DFT results

Q: What does r2SCAN+rVV10 give for InGaAs₂(001) (P4̄m2) [zincblende (100)] covered by AlP(100) (F4̄3m)?
A: The shortest film–substrate distance is 2.31 Å.

Q: What does r²SCAN give for Mg₂Pt₂In in Immm?
A: The C44 is 17.5 GPa, the C55 is 32.8 GPa and the C66 is 46.6 GPa.

Q: What does Stillinger-Weber (force field) give for Zn4SSeTe2 in Cm (+1.5% uniaxial strain along [010])?
A: The wavenumber of the lowest-lying optical phonon at the Brillouin zone centre (negative if imaginary) is 79.16 cm⁻¹.

Task: estimate the r²SCAN result for tantalum monocarbide (TaC) in P6̄2m ((101̄0) biaxial strain, ε = -2%).
Answer: cell length c 2.941 Å, ρ 13.31 g/cm3, mean nearest-neighbour distance 2.148 Å, shortest C–neighbor distance in the first coordination shell 2.129 Å, longest C–neighbour distance in the first coordination sphere 2.213 Å and lattice strain perpendicular to the (101̄0) planes 3.039 %
As measured, unstrained TaC (face-centred cubic, Fm-3m) has a density of 14.4 g/cm³ (theoretical density).